r2SCAN meta-GGA run on TaNbSi2Sb2 [P4mm] finished: volume-normalised absorption cross-section of a small spherical particle in water over 400–700 nm = 6.1 μm²/μm³, volume-normalised absorption cross-section of a small spherical particle in water over 700–1350 nm = 2.8 μm²/μm³
r2SCAN+rVV10 run on RbPdTe [No. 12] finished: volume-normalised absorption cross-section of a small spherical particle in water over 400–700 nm = 11 μm²/μm³, volume-normalised absorption cross-section of a small spherical particle in water over 700–1350 nm = 12 μm²/μm³